Crystal  Symmetry  Functional  Color coordinate L*  Redness (a*)  b* value  Metric chroma C*ab
YZn2Sn2  Cmcm  DFT (r2SCAN)  83  0.00  -3  3